Calculations on orthorhombic potassium hydrogen cyanamide in P212121, No. 19 with r2SCAN+rVV10 and r2SCAN (remark: signs depend on the cell's orientation) yield a piezoelectric tensor component e14 of -0.08 C m⁻², a piezoelectric tensor component e25 of -0.11 C m⁻² and a piezoelectric tensor component e36 of -0.12 C m⁻².